ScZrCu2 (P4/mmm, #123)
functional: r²SCAN
mean Sc Bader volume: 11.5 Å^3
mean Zr Bader volume: 16.0 Å^3
mean Cu Bader volume: 20.5 Å^3

NiPtO4 (P-3m1, #164), ε_[0001] = -3%, uniaxial
functional: r2SCAN+rVV10
electron effective mass m*: 1.18 m₀